Computed values

With the study of a defect (r2SCAN, against HSE06's band edges), we obtain for an As dopant on a Se site in TlKSe2 (I4/mcm, tetragonal) a defect's formation energy in mid-gap, under the growth that favours it of 2.06 eV.
With the study of a defect (r2SCAN, against HSE06's band edges), we obtain for H at an interstitial site in GaI (Cmcm, orthorhombic) a defect's formation energy in mid-gap, under the growth that favours it of 1.08 eV.